Calculated properties

When MgPd4O8 in R-3m (strained +3.6% in shear between [11-20] and [1-100]) is calculated with LDA, the calculated band gap is 0.0 eV.

When Ba2GeSe2S2 in P21/m is calculated with HSE06, the calculated least direct gap is 2.73 eV and the calculated band gap with spin-orbit coupling is 2.62 eV.

We ran r2SCAN on La7Rh3 in P63mc and found that its mean Bader charge (La) is 0.80 e and its mean Bader charge (Rh) is -1.87 e.

We ran HSE06 on TmCuGe in P63mc (+1.2% [11-20] uniaxial strain) and found that its density of states within about 0.2 eV of the Fermi level is 0.137 states/eV per atom, its spin polarisation near the Fermi level is 12.06 % and its largest spin moment on one atom is 2.007 μB.

When Ca6GaN5 in P63/mcm (temp. 600 K) is calculated with r2SCAN, the lattice thermal conductivity is 2.0 W/(m K), the isotopically pure lattice thermal conductivity is 2.0 W/(m K), the lattice thermal conductivity in 100 nm grains is 1.9 W/(m K), the lattice thermal diffusivity is 0.87 mm²/s, the isochoric heat capacity is 2.28 MJ/(m³ K) and the heat capacity weighted anharmonic linewidth percent of frequency is 7.8.

We ran HSE06+SOC on CB electrons in Ba2Mg2Sb3 in C2/m and found that its Seebeck coefficient at 300 K (doping 1e+18 per cm³) is -498 μV/K, its Seebeck coefficient at 300 K (doping 1e+19 per cm³) is -301 μV/K and its Seebeck coefficient at 300 K (doping 1e+20 per cm³) is -115 μV/K.

We ran r2SCAN+SOC on HfZrMo2Si2 in Cm and found that its density of states within about 0.2 eV of the Fermi level is 0.534 states/eV per atom.

When TiRhPdAu in Pmmm is calculated with r2SCAN, the reflectance (450 nm) is 64 %, the reflectance (550 nm) is 69 %, the reflectance (633 nm) is 66 % and the reflectance (650 nm) is 66 %.

We ran r2SCAN on AuGa on InAlAs2(110) and found that its interface energy is 0.59 J/m².

We ran r2SCAN+rVV10 on NH4La(C2O4)(SO4)·H2O in P21/c and found that its electrons per atom (filled shells, N 2p) is 4.2, its band centre from the valence band top (filled shells, N 2p) is -7.06 eV, its electrons per atom (filled shells, H 1s) is 0.4, its band centre from the valence band top (filled shells, H 1s) is -7.18 eV, its electrons per atom (filled shells, La 5d) is 1.1 and its band centre from the valence band top (filled shells, La 5d) is -3.92 eV.

We ran r2SCAN on NdPd2Ge2 in I4/mmm and found that its states at the Fermi level is 0.48 per eV per atom.

When germanium disulfide (GeS2) in I-42d is calculated with r2SCAN, the density is 3.13 g/cm³, the energy above competing phases is 7 meV/atom and the cohesive energy is 3.66 eV/atom. Experimentally, GeS2 (phase not stated) has a density of 2.942 g/cm³ and a cohesive energy of 3.63 eV per atom (heats of formation).